First-principles data

[r²SCAN] GaLi (Fd-3m): bulk modulus = 51 GPa
[r²SCAN] Y3Rh2Ga (P4/mmm): bulk modulus = 96 GPa
[r²SCAN] Ti5C4O (R-3m): bulk modulus = 248 GPa
[GGA-PBEsol] SnSrSc2O6 (R3): bulk modulus = 148 GPa